{"compound": "Ge6 Mn6 Zr1", "space_group": "P6/mmm, no. 191", "method": "DFT (r2SCAN)", "modulus of rigidity (G) [GPa]": 103, "modulus of elasticity in tension [GPa]": 250}
{"compound": "rhombohedral double perovskite Ba2LaIrO6", "method": "DFT (r2SCAN)", "mean Ir spin moment together with the spin it induces in its surroundings [μ_B]": 1.98}
{"compound": "BaZnO2", "space_group": "P3121", "system": "interstitial Zn", "method": "r2SCAN with HSE06 band edges", "remark": "further charges may be stable", "ε(2+/0) − Ev [eV]": 2.90, "Ec − ε(2+/0) [eV]": 1.03}
{"compound": "Au2 Co2 O6 Te1", "space_group": "C2/m, no. 12", "system": "+4.5% biaxial strain in the (010) plane", "method": "CHGNet 0.3.0 (machine-learned potential)", "cell volume per atom [A^3/atom]": 15}
{"compound": "Ge1 O6 Si2", "space_group": "C2/c, no. 15", "method": "GW (G0W0 from r2SCAN)", "computed VBM–CBM gap [eV]": 8.5}
{"compound": "RbSr2OsO5", "space_group": "Immm", "method": "DFT (r2SCAN)", "distance to the convex hull [meV per atom]": 0.0, "cohesive energy [eV per atom]": 5.17, "density ρ [g cm⁻³]": 6.34, "formation enthalpy with spin-orbit coupling [eV per atom]": -2.208}
{"compound": "Cu1 Ga3 Sr2", "space_group": "Fmmm, no. 69", "method": "DFT (r2SCAN)", "average QTAIM charge of Sr [e]": 1.37, "average QTAIM charge of Cu [e]": -0.62, "average QTAIM charge of Ga [e]": -0.71}
{"compound": "Cm2SeF4", "space_group": "R-3m", "method": "DFT (r2SCAN)", "electric field gradient (EFG) Vzz at selenium nuclei [×10²¹ V/m²]": -1.41, "EFG asymmetry (Se)": 0.00}
{"compound": "BaMg2Sb2", "space_group": "P-3m1", "method": "r2SCAN+rVV10", "modulus of rigidity (G) [GPa]": 28.0, "modulus of elasticity in tension [GPa]": 68.4, "Poisson's coefficient ν": 0.22, "density ρ [g cm⁻³]": 4.44, "B [GPa]": 41.0, "universal anisotropy index A^U": 0.34, "lab value": "density 4.47 g/cm³ (Al2CaSi2 type, X-ray density)"}
{"compound": "Ga1 Ni4 Pt4", "space_group": "I4/mmm, no. 139", "method": "DFT (r2SCAN)", "Pt–Ga nearest-neighbor distance [Å]": 2.51, "first-neighbor distance r(Ni–Ni) [Å]": 2.56}
{"compound": "CuBOSe", "space_group": "Cc", "system": "at 6 GPa", "method": "DFT (r2SCAN)", "static k value": 13}
{"compound": "Al16 Ge2 Na3", "space_group": "Cmmm, no. 65", "method": "r2SCAN+rVV10", "cell volume per atom [A^3/atom]": 18}
{"compound": "Al2 Cu2 Y1", "space_group": "I4/mmm, no. 139", "method": "DFT (r2SCAN)", "worst-axis resistivity scaling figure of merit ρ0 × λ [×10⁻¹⁶ Ω m²]": 12.6}
{"compound": "CaIn2F8", "space_group": "C2/m", "system": "O on F's site, site 8j at 0.14 0.19 0.32", "method": "hybrid DFT (HSE06)", "remark": "further charges may be stable", "ε(0/-) − Ev [eV]": 4.00, "Ec − ε(0/-) [eV]": 2.90}
{"compound": "Mg3RhBi", "space_group": "Pmma", "method": "DFT (r2SCAN)", "worst-axis resistivity scaling figure of merit ρ0 × λ [×10⁻¹⁶ Ω m²]": 24.9}
{"compound": "C40 TaSi2", "space_group": "P6422", "system": "(10-10) surface", "method": "DFT (r2SCAN)", "vacuum work function [eV]": 4.0, "lab value": "TaSi2 (P6222): work function 4.71 eV (298 K)"}
{"compound": "B6 Hf1 O18 Sr7", "space_group": "R-3, no. 148", "system": "Ni_Hf center", "method": "r2SCAN with HSE06 band edges", "remark": "further charges may be stable", "ZPL energy for electron capture by the -1 charge state [eV]": 3.93, "Franck–Condon relaxation energy on electron trapping by the -1 charge state [eV]": 1.21, "average vibrational quantum for electron capture by a centre of charge -1 [meV]": 80, "lower limit on the Huang–Rhys factor for electron capture by a center of charge -1": 15.2, "emission peak energy for radiative electron capture in charge state -1 [eV]": 2.72}
{"compound": "Ti4RuOs3", "space_group": "R-3m", "method": "DFT (r2SCAN)", "modulus of rigidity (G) [GPa]": 138, "modulus of elasticity in tension [GPa]": 351}
{"compound": "C13H18N2O", "space_group": "P2_1, no. 4", "method": "DFT (r2SCAN)", "non-SOC r2SCAN band gap [eV]": 3.87}
{"compound": "Fe1 Pd5 Zn4", "space_group": "P4/mmm, no. 123", "method": "DFT (r2SCAN)", "CIE L*": 81, "a* value": 3, "colour coordinate b*": 8, "chroma in the CIE L*a*b* colour space": 8}
{"compound": "Nb1 O5 P1", "space_group": "Cc, no. 9", "method": "DFT (r2SCAN)", "electronic part of the relative permittivity (εel)": 3.68, "lowest zone-centre optical mode frequency [cm^-1]": 90, "maximum phonon frequency ω_max at Γ (with NAC) [cm^-1]": 1229, "average frequency ω_avg of the polar lattice vibrations [cm^-1]": 300}
{"compound": "SrHg2O2Cl2", "space_group": "P21/c", "method": "DFT (r2SCAN)", "elastic stiffness C46 [GPa]": 0.9}
{"compound": "Ga1 Mg14 Zr1", "space_group": "Amm2, no. 38", "method": "DFT (r2SCAN)", "E_f [eV per atom]": 0.0}
{"compound": "cubic Sc2O3", "space_group": "Ia-3, no. 206", "system": "nearest-neighbor V_Sc–Si_Sc pair", "method": "DFT (r2SCAN)", "lowest energy found at a separation of 4.92 Å relative to the nearest-neighbor pair (charge state -2) [eV]": 0.60, "lowest energy found at a separation of 4.97 Å relative to the nearest-neighbor pair (charge state -2) [eV]": 0.62}
{"compound": "K1 Mo1 O5 Sb1", "space_group": "P2_1/c, no. 14", "method": "DFT (r2SCAN)", "electron effective mass along b [m0]": 1.9, "electron effective mass along c [m0]": 5.6}
{"compound": "YPd2In", "space_group": "P63/mmc", "system": "(10-10) surface", "method": "DFT (r2SCAN)", "specific surface energy [J m⁻²]": 1.4}
{"compound": "Fe1 Rh6 Ru1", "space_group": "P4/mmm, no. 123", "system": "99Ru Mössbauer spectrum", "method": "DFT (r2SCAN)", "Ru isomer shift δ (vs. Ru metal) [mm/s]": -0.08, "Ru quadrupole coupling constant [mm/s]": -0.02, "electric field gradient (EFG) Vzz at ruthenium nuclei [×10²¹ V/m²]": -0.31, "EFG asymmetry (Ru)": 0.39}
{"compound": "ordered Mg0.5Cd0.5S", "space_group": "P3m1, no. 156", "system": "neutral Cd_Mg center (site 2 of 2), 32-atom cell", "method": "revM06", "computed widest DOS gap near the Fermi level EF [eV]": 4.226, "computed ε(lowest unoccupied) − ε(highest occupied) [eV]": 4.226}
{"compound": "Cu13 Ga2", "space_group": "C2/m, no. 12", "system": "(001) slab", "method": "DFT (r2SCAN)", "specific surface energy [J m⁻²]": 1.6}
{"compound": "Ba3 Ga2 Zn2", "space_group": "C2/m, no. 12", "method": "DFT (r2SCAN)", "mean Bader atomic volume of barium [Å³]": 32.1, "mean Bader atomic volume of zinc [Å³]": 28.6, "mean Bader atomic volume of gallium [Å³]": 36.6}
{"compound": "Pd2RhSn", "space_group": "I-4m2", "method": "DFT (r2SCAN)", "density of states at the Fermi level [per eV per atom]": 0.39}
{"compound": "ScCo2Ga2", "space_group": "I4/mmm", "method": "WC", "computed VBM–CBM gap [eV]": 0.0}